First-principles data

Compound  Symmetry  System  Method  Remark  Result
Li7CrN4  P42/nmc  -  r2SCAN  -  mean atomic volume 8.9 Å3/atom
potassium lithium tin fluoride (KLiSnF4)  P21/m  -  r2SCAN  -  me* 1.10 m_0
platinum silicide (Pt2Si)  I4/mmm  isolated S solute atom  r2SCAN  it replaces Si; with a chemical potential of -1.88 eV for the replaced atom  solution energy relative to the elemental solute 1.67 eV
intermetallic LaIrGa5  P4/mmm  -  HSE06  -  min. optical phonon freq. at Γ (imag. as negative) 74.08 cm-1
Ir3Si2  P-3m1  -  r2SCAN  -  upper limit of the phonon spectrum 469 cm-1; centroid of the phonon DOS 226 cm-1; Debye temp. (from avg. phonon frequency) 434 K; largest phonon band gap 93 cm-1; energy of zero-point lattice vibrations 42.1 meV atom⁻¹; specific heat capacity at constant volume cV (T = 298 K) 0.175 J g⁻¹ K⁻¹
aluminum chromium tin oxide (AlCrSnO6)  P42nm  -  r2SCAN+U  -  bulk modulus B 223 GPa
scandium rhodium boride (Sc2Rh6B)  Fm-3m  -  MACE-MPA-0 (machine-learned potential)  -  min. optical phonon freq. at Γ (imag. as negative) 103.8 cm-1
intermetallic TiCoBi  F-43m  -  r2SCAN  -  wavenumber of the most intense infrared band 239 cm-1; integrated IR intensity (strongest peak) 2067 km/mol; combined IR intensity of all vibrational modes 2101 km/mol; highest polar longitudinal optical phonon frequency 299 cm-1
BaBPO5  P3221  holes  r2SCAN+SOC  -  peak relaxation-time-normalized power factor at room temperature 8.5 ×10¹⁰ W/(m K² s); peak relaxation-time-normalized power factor at 600 K 12 ×10¹⁰ W/(m K² s); peak relaxation-time-normalized power factor at 900 K 12 ×10¹⁰ W/(m K² s)
NaBaBO3  C2/m  -  r2SCAN  -  elastic modulus c11 163 GPa; elastic modulus c12 53.9 GPa; elastic modulus c13 36.1 GPa; elastic modulus c22 167 GPa; elastic modulus c23 32.0 GPa; elastic modulus c33 103 GPa
barium aluminum nitride (Ba3Al3N5)  P-1  -  r2SCAN+rVV10  -  net magnetic moment μ 0.00 μB per atom
Zn2OF2  Ibam  -  r2SCAN  -  pressure derivative of the band gap -7.6 meV/GPa; theoretical dE_g/d ln V 0.62 eV; theoretical direct-gap volume deformation potential aV 0.62 eV; bulk modulus (K) 82.1 GPa
MgSnSb2  I-42d  -  r2SCAN+SOC  The undoped crystal's own electrons and holes change the coefficient by 10 μV/K or more up to 10¹⁹ per cm³ at 900 K, and the second set's often at heavier doping and lower temperature too. Those values hang on the gap, and on giving electrons and holes the same relaxation time. r2SCAN usually makes a gap too narrow. HSE06 gives these bands a gap of 0.85 eV  600 K thermoelectric power (TEP) without doping -229 uV/K; 900 K thermoelectric power (TEP) without doping -120 uV/K
lithium silver uranium telluride (LiAgUTe3)  Cmcm  -  r2SCAN+rVV10  -  mean atomic volume 29.3 Å3/atom
Sr6MnIn(BO3)6  P-1  -  r2SCAN+U and HSE06  -  wavenumber of the most intense infrared band 1176 cm-1; integrated IR intensity (strongest peak) 7064 km/mol; combined IR intensity of all vibrational modes 24288 km/mol; highest polar longitudinal optical phonon frequency 1368 cm-1
Sn2HfSiO8  Cmmm  using the Sn2GeSiO8 cell parameters  DD-RSH-CAM+SOC  -  theoretical minimum direct band gap 6.551 eV